Simulation summary

We ran PBE on Ga4AlPAs4 [R3m, #160] and found that its unit-cell volume (hexagonal axes, 30 atoms) is 703.3 Å³.